DFT results

crystal	system	functional	density of states within about 0.4 eV of the Fermi level [states/eV per atom]
TiAl3-type Pd3In	substitutional bismuth impurity at the palladium site (BiPd) (site 2 of 2), 1 out of 24	r²SCAN	0.411